Computed values

r²SCAN+rVV10 gives melt-quenched amorphous Ge46As19Se35 (remark: a learned potential made the glass) a mass density ρm of 4.828 g/cm3, a Young's modulus E of 37.2 GPa, an average coordination number of 3.12, a bond length averaged over all bonds of 2.469 angstrom and an energy of formation of -0.0361 eV per atom.

a learned potential gives melt-quenched amorphous Ge23Sb18Te59 a ρ_mass of 5.767 g/cm3, a number density of atoms of 30.489 atoms/nm³ and an average coordination number of 3.096.